We ran DFT (r2SCAN) on Rb2HfS3 (space group Pnma) and found that its unit-cell volume is 741.8 Å³ and its number of formula units Z is 4.

When Hf2ZrTiS8 (space group P2/m) is calculated with r2SCAN+D3(BJ), the unit-cell volume is 260.1 Å³ and the number of atoms in the cell is 12.

When BaSc8As4Se6 (space group Cmcm) is calculated with DFT (r2SCAN), the unit-cell volume (76 atoms) is 1702 Å³.

When Ca3Mg2Cu2As4 (space group P-3m1) is calculated with vdW-DF-C09, the unit-cell volume is 230.7 Å³ and the number of atoms in the cell is 11.